Simulation summary

compound  space group  theory  result
Y6As2Te3S  No. 12  r²SCAN+rVV10  N(EF) with SOC 0.33 per eV per atom
HfCu2Au8  C2/m  DFT (r2SCAN)  N(EF) with SOC 0.25 per eV per atom
TaRuRhIr  No. 47  DFT (r2SCAN)  N(EF) with SOC 0.70 per eV per atom; binding energy per atom relative to free atoms (SOC included) 6.88 eV atom⁻¹
Zr5Ga2Sn2  No. 64  DFT (r2SCAN)  N(EF) with SOC 0.70 per eV per atom
Y6CoBi2  Imm2  r²SCAN+rVV10  N(EF) with SOC 0.46 per eV per atom
PdPtBi  No. 12  DFT (r2SCAN)  N(EF) with SOC 0.49 per eV per atom
IrCu2  No. 164  DFT (r2SCAN)  N(EF) with SOC 0.79 per eV per atom; binding energy per atom relative to free atoms (SOC included) 4.68 eV atom⁻¹
Mg5Pt10Si16  No. 216  DFT (r2SCAN)  N(EF) with SOC 0.16 per eV per atom; binding energy per atom relative to free atoms (SOC included) 4.94 eV atom⁻¹
MgPdTe  Pnma  DFT (r2SCAN)  N(EF) with SOC 0.016 per eV per atom
Rh5Sn3  No. 55  DFT (r2SCAN)  N(EF) with SOC 0.69 per eV per atom
VCrRhIr  No. 47  DFT (r2SCAN)  N(EF) with SOC 0.65 per eV per atom; binding energy per atom relative to free atoms (SOC included) 5.29 eV atom⁻¹
Nb3Te5  P1  r²SCAN+rVV10  N(EF) with SOC 0.31 per eV per atom